DFT results

Mg2SnSiN4 (I-4)
functional: PBEsol
unit cell volume: 195.3 Å³
number of formula units Z: 2